Simulation summary

SrAg5In2 [Immm] by r²SCAN => resistivity times mean free path along worst axis 17.6 ×10⁻¹⁶ Ω m²